TiMo2Se6 (P3m1) by rVV10 → lowest optical phonon at the zone centre (negative if imaginary) 20.39 cm⁻¹
BaAu2Sn2 (I4/mmm), +1.5% shear strain between [110] and [001] by hybrid DFT (HSE06) → lowest optical phonon at the zone centre (negative if imaginary) 46.06 cm⁻¹